Calculated properties

DFT-PBEsol predicts that Sn9Ge3Si8 (space group C2) (remark: doubtful: it relaxed to a cell whose proportions differ from the given one's by over 8%) has a conventional cell volume (40 atoms) of 1063 Å³. HSE06+D3 gives silicon tetrahydride (SiH$_4$) (space group #217) (remark: doubtful: two programs disagree under rVV10) a cell volume (10 atoms) of 140.8 Å³. mBEEF predicts that LuCuCoP$_2$ (space group #119) has a unit cell volume of 134.4 Å³ and a number of atoms in the cell of 10. SevenNet-0+D3(BJ) (machine-learned potential) predicts that wurtzite boron monophosphide has a unit cell volume of 45.76 Å³ and a number of atoms in the cell of 4. Stillinger-Weber (force field) predicts that ordered Hg$_{0.5}$Zn$_{0.5}$Se$_{0.25}$S$_{0.25}$Te$_{0.5}$ (space group #6) has a cell volume V of 427.5 Å³ and a number of atoms in the cell of 16. DFT-PBEsol gives Li$_3$Sn (space group #225) a cell volume V of 275.5 Å³ and a number of atoms in the cell of 16. DFT (LDA) predicts that wurtzite aluminium nitride (space group #186) has a unit cell volume (4 atoms) of 41.08 Å³ and a volume per atom of 10.27 Å³. DFT-PBEsol gives La2PdPt3Ga3Al3 (space group P3m1) a cell volume V of 217.6 Å³, a number of atoms in the cell of 12 and a volume per atom of 18.13 Å³.